Calculated properties

Ni2SiSr (R-3m, #166) / r²SCAN with the coupling to phonons / Sommerfeld constant γ from r2SCAN: 6.55 mJ/(mol K²)